Simulation summary

- Ge₃SiSn₄ (R3m): GFN1-xTB (tight binding) V/N 28 Å^3/atom
- C₄Hf₄NTa (C2/m): r2SCAN net spin moment 0.0 Bohr magnetons per atom
- O₅VW (C2/m): r2SCAN+U+rVV10 ΔHf -2.3 eV per atom
- Ti6Rh5Pd (Immm): r2SCAN number of electrons in occupied 3d states per Ti atom 2.8, normalized first moment of the occupied Ti 3d projected density of states about EF -2.37 eV, number of electrons in occupied 4d states per Rh atom 8.3, normalized first moment of the occupied Rh 4d projected density of states about EF -3.33 eV, number of electrons in occupied 4d states per Pd atom 9.2, normalized first moment of the occupied Pd 4d projected density of states about EF -4.08 eV
- Al₂MgSi₂ (P3̄m1): r2SCAN (remark: metallic, and in good metals electrons carry most of the heat) electronic contribution to the thermal conductivity at 300 K (Wiedemann–Franz law) 10 W m-1 K-1, bulk-to-shear modulus ratio 1.76, longitudinal wave velocity 7.24 km/s, shear-wave speed cs 4.11 km/s, Debye sound velocity vD 4.57 km/s, Debye temperature TD 509 K, minimum phonon thermal conductivity 1.2 W m-1 K-1
- CuLi₂O₄Si (I4̄2m): r2SCAN shifted to the HSE06 gap index of refraction at 589 nm for light polarized perpendicular to the c-axis 1.84, refractive index nc at 589 nm 1.69
- Rb2Ni3Te4 (Fmmm): r2SCAN+rVV10 average Bader volume of Rb 28.5 Å³, average Bader volume of Ni 16.8 Å³, average Bader volume of Te 37.2 Å³
- Br₈Fe₂Tl (C2/m): r2SCAN+U+rVV10 shear modulus of elasticity 4.3 GPa, Young's modulus of elasticity 11.4 GPa, Poisson's ratio 0.32, density 4.44 g/cm³, bulk modulus (K) 10.3 GPa, universal anisotropic index 1.5